Q: What does r2SCAN+rVV10 give for α-MoGe2(100) on a hcp Os(10-10) substrate?
A: The work of separation is 4.24 J/m², the shortest distance across is 2.40 Å and the contact potential is -0.30 eV.

Q: What does r2SCAN+rVV10 give for P4/mmm MnPt(001) on Ibam SiS2(010) (remark: this method failed a lab check: work of separation)?
A: The work of separation is 1.11 J/m².

Task: estimate the r2SCAN+rVV10 result for bcc Nb(111) on a phase III KNO3(11-20) substrate (remark: this method failed a lab check: work of separation).
Answer: work of separation 5.25 J/m²

Task: estimate the r2SCAN+rVV10 result for orthorhombic Sb2S3(100) on a hexagonal GaN(11-20) substrate.
Answer: work of separation 0.995 J/m², shortest distance across 2.15 Å and interface dipole 0.258 eV